1. AlIn3P3Sb (Cm, #8): GAM conventional cell volume 435.5 Å³, number of formula units Z 2
2. SnSi4 (I41/a, #88): r2SCAN+rVV10 cell volume 450.0 Å³, number of formula units Z 4
3. ZnMgTe2 (P3m1, #156): PBEsol unit cell volume 122.4 Å³, number of atoms in the cell 4
4. Lu2RbF7 (Imma, #74): r2SCAN+rVV10 volume of the conventional unit cell (40 atoms) 604.0 Å³
5. InAgPtSc (F-43m, #216): HSE06 unit cell volume 292.5 Å³, number of formula units Z 4
6. Ir2NiTa (I-4m2, #119): MACE-MPA-0 (machine-learned potential) unit-cell volume (Z = 2) 114.8 Å³, volume per atom 14.35 Å³
7. Pd5TiSb (P4/mmm, #123): LAK cell volume V 125.6 Å³, number of atoms in the cell 7, volume per atom 17.94 Å³
8. Ba2Au3Si (Pmm2): HSE06 conventional cell volume (6 atoms) 169.4 Å³
9. Nb5MoN6 (P-62m, #189): HSE06 unit-cell volume 123.9 Å³, number of atoms in the cell 12
10. 4H-SiC: MEAM (force field) cell volume 82.81 Å³, number of formula units Z 4
11. ZnMg (Pm-3m, #221): r2SCAN conventional cell volume 34.72 Å³, number of atoms in the cell 2, volume per atom 17.36 Å³
12. AlGa3As4 (P-4m2, #115): PBE volume of the conventional unit cell (8 atoms) 189.2 Å³